{"formula": "tetragonal TaTiMo10", "sg": "I4/mmm", "xc": "GGA-PBE", "cell volume [Å³]": 383.7, "number of formula units Z": 2, "volume per atom [Å³]": 15.99}
{"formula": "orthorhombic MnCrFeO4", "sg": "Imma", "xc": "PBE+U", "volume of the conventional unit cell [Å³]": 319.2, "number of atoms in the cell": 28}
{"formula": "tetragonal CuAt", "sg": "I4/m", "xc": "r²SCAN+rVV10", "volume of the conventional unit cell (Z = 8) [Å³]": 497.8}
{"formula": "hexagonal Ru5B2", "sg": "P6_3/mmc", "xc": "r²SCAN", "unit-cell volume (Z = 2) [Å³]": 162.5}
{"formula": "WRh3", "sg": "Pm-3m", "xc": "SCAN", "conventional cell volume [Å³]": 55.68, "number of atoms in the cell": 4}
{"formula": "β-GaSe", "sg": "P63/mmc", "xc": "revPBE+D3(BJ)", "unit cell volume (8 atoms) [Å³]": 192.4}
{"formula": "tetragonal InSc2GaN4", "sg": "I-4m2", "xc": "GGA-PBE", "unit-cell volume [Å³]": 184.6, "number of formula units Z": 2}
{"formula": "monoclinic CuAs2", "sg": "P2_1/c", "xc": "r²SCAN", "conventional cell volume [Å³]": 233.0, "number of atoms in the cell": 12}
{"formula": "monoclinic K2Sr2W3O12", "sg": "C2", "xc": "r²SCAN", "cell volume V [Å³]": 683.2, "number of formula units Z": 2}
{"formula": "tetragonal MgCdF4", "sg": "P4/mmm", "xc": "GGA-PBEsol", "volume of the conventional unit cell [Å³]": 69.72, "number of atoms in the cell": 6}
{"formula": "monoclinic WTeO5", "sg": "P2_1", "xc": "r²SCAN+rVV10", "unit cell volume (Z = 2) [Å³]": 191.8, "volume per atom [Å³]": 13.70}
{"formula": "rhombohedral Ca2STe", "sg": "R-3m", "xc": "HSE", "unit cell volume (hexagonal axes) [Å³]": 330.9, "number of formula units Z": 3}